Crystal	Space group	Functional	Result
Na3ScCr2Te6	C2/m	r2SCAN+rVV10 shifted to the HSE06 gap	refractive index at 589 nm normal to the ab plane 3.06; refractive index along the b axis at 589 nm 3.63; refractive index n_a at 589 nm 3.65
BaCaCdCl₆	P3̄1c, no. 163	r2SCAN+rVV10 shifted to the HSE06 gap	n(E ⊥ c) at 589 nm 1.72; index of refraction along c at a wavelength of 589 nm 1.71
Ra₂PBr	R3̄m, no. 166	r2SCAN+rVV10 shifted to the HSE06 gap	n(E ⊥ c) at 589 nm 2.69; index of refraction along c at a wavelength of 589 nm 2.57
ordered LiTa₀.₅Nb₀.₅O₂	P6̄m2, no. 187	r2SCAN shifted to the HSE06 gap	n(E ⊥ c) at 589 nm 3.38; index of refraction along c at a wavelength of 589 nm 2.14
Ba3(AsO4)2	R-3m	r2SCAN shifted to the HSE06 gap	n(E ⊥ c) at 589 nm 1.81; index of refraction along c at a wavelength of 589 nm 1.82
Ba₃ZrF₁₀	Cmcm, no. 63	r2SCAN shifted to the HSE06 gap	refractive index n_a at 589 nm 1.56; refractive index along the b axis at 589 nm 1.55; index of refraction along c at a wavelength of 589 nm 1.57
LaBiAl₂O₆	Imm2, no. 44	r2SCAN shifted to the HSE06 gap + spin-orbit coupling	refractive index n_a at 589 nm 2.27; refractive index along the b axis at 589 nm 2.27; index of refraction along c at a wavelength of 589 nm 2.22
LaTeCl	P4/nmm	r2SCAN shifted to the HSE06 gap + spin-orbit coupling	n(E ⊥ c) at 589 nm 3.24; index of refraction along c at a wavelength of 589 nm 2.89
AuPuBr₆	C2/m, no. 12	r2SCAN+rVV10 shifted to the HSE06 gap	refractive index at 589 nm at 30° to the c axis 2.41; refractive index along the b axis at 589 nm 2.61; refractive index at 589 nm for light polarized at 56° to a 2.73
KUWO₆	Imma, no. 74	r2SCAN+U shifted to the HSE06 gap	refractive index n_a at 589 nm 2.08; refractive index along the b axis at 589 nm 2.11; index of refraction along c at a wavelength of 589 nm 2.11
C₁₉H₁₆FeOS	P1, no. 1	r2SCAN+rVV10 shifted to the HSE06 gap	refractive index at 589 nm normal to the ac plane 1.72; refractive index at 589 nm for light polarized at 31° to a 1.92; refractive index at 589 nm at 18° to the c axis 2.05
NiPt2F8	C2/m	r2SCAN+U shifted to the HSE06 gap	refractive index along the b axis at 589 nm 1.84; refractive index at 589 nm normal to the bc plane 1.87; index of refraction along c at a wavelength of 589 nm 2.83
SrLaCrSnO₆	Pc, no. 7	r2SCAN+U shifted to the HSE06 gap	refractive index at 589 nm normal to the ab plane 2.06; refractive index along the b axis at 589 nm 2.06; refractive index n_a at 589 nm 2.08
beta-lithium hexafluorotitanate(III)	-	r2SCAN+U shifted to the HSE06 gap	refractive index at 589 nm for light polarized at 21° to a 1.44; refractive index along the b axis at 589 nm 1.46; refractive index at 589 nm at 29° to the c axis 1.47
NaCrBr₄	C2/m, no. 12	r2SCAN+U+rVV10 shifted to the HSE06 gap	refractive index at 589 nm for light polarized at 36° to a 2.07; refractive index along the b axis at 589 nm 2.15; refractive index at 589 nm at 49° to the c axis 2.15
NdOCl	P4/nmm	r2SCAN shifted to the HSE06 gap	n(E ⊥ c) at 589 nm 2.03; index of refraction along c at a wavelength of 589 nm 1.99